1. AlBN2 (P3m1): PBE unit-cell volume (8 atoms) 66.55 Å³